Crystal	Symmetry	Method	Remark	E_f [eV/atom]
Sc2AlN3	#12	DFT (LDA)	doubtful: it includes the strain energy of another functional's geometry	-2.06